Within r²SCAN+DMFT at 600 K, MgV2Se3 (P63/mcm) (double counting: following, bands: r2scan, kelvin: 600) is found to have a fraction of states at the poorer edge of the gap from a single magnetic species in dynamical mean-field theory of 88 %.